Crystal & Space group & Case & Functional & Formation energy with Fermi level in mid gap [eV] \\
\hline
rhombohedral Sb$_2$Te$_2$S & #166 & S$_{\mathrm{Sb}}$ center, in the growth limit that most favours this defect & r2SCAN+rVV10 with HSE06 band edges & 1.36 \\